First-principles data

| Compound | Space group | System | Method | Magnetic moment [Bohr magnetons per atom] |
|---|---|---|---|---|
| ZrCdIn2 | P4/mmm | - | DFT-PBEsol | 0.00 |
| V2CN | P63/mmc | - | DFT-r2SCAN | 0.00 |
| CuSnCl3 | R3c | - | r²SCAN+rVV10 | 0.00 |
| Ni2CoCl6 | P-31m | - | r²SCAN+U | 0.00 |
| mercury(II) bromide | P-3m1 | - | r²SCAN+rVV10 | 0.00 |
| NaPtH3 | Pm-3m | - | DFT-r2SCAN | 0.00 |
| MoNiP2 | P63/mmc | - | DFT-r2SCAN | 0.00 |
| CoCuAl3 | P3m1 | - | DFT-PBE | 0.00 |
| ullmannite-type IrSbS | - | - | DFT-r2SCAN | 0.00 |
| LiNi2Al4 | R-3m | - | DFT-r2SCAN | 0.00 |
| CaFeOS | Cmc21 | -0.5% biaxial strain in the (001) plane | vdW-DF-cx | 0.00 |
| CaBeGe | P-6m2 | - | DFT-r2SCAN | 0.00 |
| Ag2GaAlTe4 | I-4 | - | DFT-r2SCAN | 0.00 |
| Mg3Cd4TeS6 | R3 | - | r²SCAN+rVV10 | 0.00 |
| RbAlSi2O6 | C222_1 | - | DFT-PBEsol | 0.00 |
| Zn3Te2I2 | P-4m2 | - | r²SCAN+rVV10 | 0.00 |